Calculated properties

monoclinic KVTe2O8 (No. 12)
functional: r²SCAN
mean distance from the Te site to its 4 nearest neighbours: 1.890 Å